Calculated properties

r2SCAN run on Hf4Ir3Zn (I4/mmm) finished: mean Bader charge (Hf) = 1.70 e, mean Bader charge (Ir) = -2.15 e, mean Bader charge (Zn) = -0.36 e
r2SCAN run on Ir4PdIn5 (#123) finished: mean Bader charge (Ir) = -0.92 e, mean Bader charge (Pd) = -0.56 e, mean Bader charge (In) = 0.85 e
r2SCAN run on cubic perovskite AgMgF3 finished: mean Bader charge (Ag) = 0.81 e, mean Bader charge (Mg) = 1.79 e, mean Bader charge (F) = -0.87 e
r²SCAN+rVV10 run on alphaII-vanadium oxyphosphate finished: mean Bader charge (V) = 2.38 e, mean Bader charge (P) = 3.92 e, mean Bader charge (O) = -1.26 e
r²SCAN+rVV10 run on CsHg2Cl4 (P-1) finished: mean Bader charge (Cs) = 0.88 e, mean Bader charge (Hg) = 0.70 e, mean Bader charge (Cl) = -0.57 e
r²SCAN+U+rVV10 run on Tl2CoBr2F2 (#12) finished: mean Bader charge (Tl) = 0.78 e, mean Bader charge (Co) = 1.31 e, mean Bader charge (Br) = -0.65 e, mean Bader charge (F) = -0.79 e
r2SCAN run on In3Sn (P4/mmm) finished: mean Bader charge (In) = 0.05 e, mean Bader charge (Sn) = -0.16 e
r2SCAN run on Au6Zn8Ge (#148) finished: mean Bader charge (Au) = -0.81 e, mean Bader charge (Zn) = 0.56 e, mean Bader charge (Ge) = 0.38 e
r²SCAN+rVV10 run on RbLiAc2S4 (#63) finished: mean Bader charge (Rb) = 0.83 e, mean Bader charge (Li) = 0.88 e, mean Bader charge (Ac) = 2.06 e, mean Bader charge (S) = -1.46 e
r2SCAN run on Ca4P6O19 (#2) finished: mean Bader charge (Ca) = 1.68 e, mean Bader charge (P) = 3.88 e, mean Bader charge (O) = -1.58 e
r2SCAN run on MnV2Se4 (#12) finished: mean Bader charge (Mn) = 1.17 e, mean Bader charge (V) = 1.36 e, mean Bader charge (Se) = -0.97 e
r²SCAN+rVV10 run on K2ZrI2Cl4 (I4/mmm) finished: mean Bader charge (K) = 0.88 e, mean Bader charge (Zr) = 2.33 e, mean Bader charge (I) = -0.63 e, mean Bader charge (Cl) = -0.71 e
r²SCAN+rVV10 run on monoclinic potassium hexabromostannate finished: mean Bader charge (K) = 0.86 e, mean Bader charge (Sn) = 1.79 e, mean Bader charge (Br) = -0.59 e
r²SCAN+rVV10 run on Pb2InBr5 (#14) finished: mean Bader charge (Pb) = 1.22 e, mean Bader charge (In) = 0.76 e, mean Bader charge (Br) = -0.64 e
r2SCAN run on Li4PbTiO6 (#5) finished: mean Bader charge (Li) = 0.91 e, mean Bader charge (Pb) = 2.08 e, mean Bader charge (Ti) = 2.32 e, mean Bader charge (O) = -1.34 e
r2SCAN run on LaPd4Zn2Al (R-3m) finished: mean Bader charge (La) = 1.54 e, mean Bader charge (Pd) = -1.01 e, mean Bader charge (Zn) = 0.31 e, mean Bader charge (Al) = 1.86 e
r²SCAN+rVV10 run on Cs3Np3ZrS8 (#166) finished: mean Bader charge (Cs) = 0.80 e, mean Bader charge (Np) = 1.88 e, mean Bader charge (Zr) = 2.19 e, mean Bader charge (S) = -1.28 e
r2SCAN run on La2MgPt2Al3 (#8) finished: mean Bader charge (La) = 1.39 e, mean Bader charge (Mg) = 1.33 e, mean Bader charge (Pt) = -3.61 e, mean Bader charge (Al) = 1.04 e
r2SCAN run on Mg7Ga5Sn (#44) finished: mean Bader charge (Mg) = 1.25 e, mean Bader charge (Ga) = -1.54 e, mean Bader charge (Sn) = -1.08 e
r2SCAN run on Sc4Ge2N (#139) finished: mean Bader charge (Sc) = 1.57 e, mean Bader charge (Ge) = -2.16 e, mean Bader charge (N) = -1.97 e
r²SCAN+rVV10 run on K2AtBr (#166) finished: mean Bader charge (K) = 0.83 e, mean Bader charge (At) = -0.80 e, mean Bader charge (Br) = -0.85 e
r2SCAN run on ZrTiGa2 (Pmmm) finished: mean Bader charge (Zr) = 1.00 e, mean Bader charge (Ti) = 1.01 e, mean Bader charge (Ga) = -1.01 e
r²SCAN+U run on BaLaTi2O6 (#123) finished: mean Bader charge (Ba) = 1.56 e, mean Bader charge (La) = 2.16 e, mean Bader charge (Ti) = 2.22 e, mean Bader charge (O) = -1.36 e
r2SCAN run on ScFeGe2 (Pbam) finished: mean Bader charge (Sc) = 1.50 e, mean Bader charge (Fe) = 0.02 e, mean Bader charge (Ge) = -0.76 e
r2SCAN run on ErAl3C3 (#194) finished: mean Bader charge (Er) = 1.77 e, mean Bader charge (Al) = 2.34 e, mean Bader charge (C) = -2.94 e
r2SCAN run on Dy4O4(BO3)Cl (#14) finished: mean Bader charge (Dy) = 2.20 e, mean Bader charge (B) = 2.41 e, mean Bader charge (O) = -1.49 e, mean Bader charge (Cl) = -0.80 e
r²SCAN+rVV10 run on RbPtPaSe3 (#63) finished: mean Bader charge (Rb) = 0.80 e, mean Bader charge (Pt) = -0.45 e, mean Bader charge (Pa) = 2.07 e, mean Bader charge (Se) = -0.81 e
r²SCAN+rVV10 run on C7H11NO4S (#2) finished: mean Bader charge (C) = 0.01 e, mean Bader charge (H) = 0.30 e, mean Bader charge (O) = -1.37 e, mean Bader charge (N) = -1.22 e, mean Bader charge (S) = 3.41 e
r2SCAN run on Mg2AgIn (#123) finished: mean Bader charge (Mg) = 1.51 e, mean Bader charge (Ag) = -1.48 e, mean Bader charge (In) = -1.54 e
r2SCAN run on LaZnIn3 (I-4m2) finished: mean Bader charge (La) = 1.44 e, mean Bader charge (Zn) = -0.23 e, mean Bader charge (In) = -0.41 e
r²SCAN+U+rVV10 run on Mn3Sb5O9I3 (#2) finished: mean Bader charge (Mn) = 1.49 e, mean Bader charge (Sb) = 1.88 e, mean Bader charge (O) = -1.33 e, mean Bader charge (I) = -0.62 e
r2SCAN run on Ce2GaNbN5 (Cmc21) finished: mean Bader charge (Ce) = 1.99 e, mean Bader charge (Ga) = 1.60 e, mean Bader charge (Nb) = 2.31 e, mean Bader charge (N) = -1.58 e